| Compound | Space group | Theory | CV at 298 K (harmonic, r²SCAN+U) [J/(mol K)] | experiment |
|---|---|---|---|---|
| Li2TiO3 | C2/c | r²SCAN+U, harmonic, at constant volume | 109.8 | Li2TiO3 (A): heat capacity 109.65 J/(mol K) (298 K) |